Calculated properties

compound & space group & method & result \\
\hline
tetragonal LaAgPb$_{2}$ & P4/nmm & r²SCAN & cell volume 223.4 Å³; number of formula units Z 2; volume per atom 27.93 Å³ \\
orthorhombic KFeO$_{2}$ & Pbca & r²SCAN & volume of the unit cell 988.2 Å³; number of formula units Z 16 \\
Mg2Te3O8 & C2/c & r²SCAN & volume of the unit cell (Z = 4) 759.7 Å³ \\
orthorhombic PdNi$_{2}$AuSn$_{2}$ & Cmmm & MACE-MPA-0 (machine-learned potential) & volume of the conventional unit cell (Z = 2) 219.7 Å³ \\
cubic InS & Fm-3m & PBEsol & unit cell volume (8 atoms) 174.3 Å³ \\
orthorhombic Co$_{2}$Ge$_{3}$SbO$_{12}$ & Cmm2 & r²SCAN+U & unit-cell volume 342.7 Å³; number of formula units Z 2 \\
hexagonal YHfZn$_{6}$ & P-6m2 & PET-OMat-S (machine-learned potential) & conventional cell volume 138.9 Å³; number of formula units Z 1; volume per atom 17.36 Å³ \\
trigonal RbRaBaPt & P3m1 & r²SCAN+rVV10 & unit-cell volume (Z = 1) 220.1 Å³ \\
La2Co2NiPtAs4 & C222 & MACE-MPA-0 (machine-learned potential) & unit cell volume (20 atoms) 358.1 Å³ \\
trigonal InBNAs & P3m1 & PBE & volume of the conventional unit cell 61.25 Å³; number of formula units Z 1 \\
trigonal Ga$_{2}$AlBN$_{4}$ & P3m1 & HSE06 & unit cell volume 78.21 Å³; number of atoms in the cell 8; volume per atom 9.777 Å³ \\
TlSe-type TlInSe$_{2}$ & - & PET-OMAD-S (machine-learned potential) & cell volume (16 atoms) 434.1 Å³; volume per atom 27.13 Å³ \\
orthorhombic GaB$_{7}$N$_{8}$ & Imm2 & r²SCAN+D3(BJ) & cell volume (Z = 2) 311.3 Å³; volume per atom 9.729 Å³ \\
orthorhombic CaPbSn$_{2}$O$_{6}$ & Pmm2 & PBEsol & volume of the unit cell (Z = 1) 134.2 Å³; volume per atom 13.42 Å³ \\
L21 Pd$_{2}$ZrSn & - & PBE+D3 & unit-cell volume 281.8 Å³; number of atoms in the cell 16 \\
orthorhombic SrCu$_{3}$S$_{2}$O$_{2}$ & Amm2 & r²SCAN & unit cell volume (16 atoms) 278.3 Å³ \\
Ag2ZnTiS4 & I-4, No. 82 & SevenNet-0 (machine-learned potential) & unit cell volume 358.0 Å³; number of formula units Z 2 \\
InGaZnO4 & R3m & PBEsol & conventional cell volume (hexagonal axes) 245.9 Å³; number of formula units Z 3 \\
trigonal CoNiCl$_{6}$ & P-31m & rev-vdW-DF2 & unit cell volume 169.1 Å³; number of formula units Z 1; volume per atom 21.14 Å³ \\
rhombohedral MgCdTeSe & R3m & r²SCAN+rVV10 & unit cell volume (hexagonal axes, 12 atoms) 364.6 Å³ \\
monoclinic Mg$_{3}$GeO$_{4}$ & Cm & rev-vdW-DF2 & volume of the unit cell 173.8 Å³; number of formula units Z 2 \\
trigonal Hf$_{2}$SSe$_{3}$ & P-3m1 & PBE+D3(BJ) & cell volume 283.3 Å³; number of formula units Z 2; volume per atom 23.61 Å³ \\
CaYPt4Zn2 & P-6m2 & r²SCAN+SOC & unit cell volume 150.0 Å³; number of formula units Z 1; volume per atom 18.75 Å³ \\
chalcopyrite CuInSe$_{2}$ & I-42d & PET-OMAD-S (machine-learned potential) & volume of the conventional unit cell 385.4 Å³; number of formula units Z 4 \\
Sn3SiO4(PO4)2 & P1 & r²SCAN & unit cell volume 489.6 Å³; number of atoms in the cell 36 \\
tetragonal Ca$_{10}$CuAg & I4/mmm & r²SCAN & unit cell volume (24 atoms) 867.6 Å³ \\
tetragonal SrNi$_{4}$Sn$_{2}$ & I4/mcm & PBEsol & volume of the unit cell 465.1 Å³; number of formula units Z 4; volume per atom 16.61 Å³ \\
half-Heusler TiNiSi & - & PBE & unit-cell volume 173.3 Å³; number of atoms in the cell 12 \\
wurtzite BeSe & - & PBEsol & volume of the unit cell 67.73 Å³; number of atoms in the cell 4 \\
orthorhombic InSn & Pmmn & PBEsol & volume of the unit cell (4 atoms) 104.3 Å³; volume per atom 26.08 Å³ \\
monoclinic Nb$_{2}$TiVO$_{8}$ & C2/m & PBEsol & cell volume V 262.9 Å³; number of formula units Z 2; volume per atom 10.95 Å³ \\
monoclinic Pb$_{2}$Ti$_{4}$O$_{9}$F$_{2}$ & C2/m & LDA & cell volume V 406.8 Å³; number of atoms in the cell 34 \\